Simulation summary

intermetallic MnFe2 (P-3m1), biaxially strained by -1.5% in the (0001) plane / PBE / volume per atom: 10.2 Å³/atom
Cu2 F5 H4 N1 (Cc) / HSE06 / magnetic moment per atom: 0.00 Bohr magnetons per atom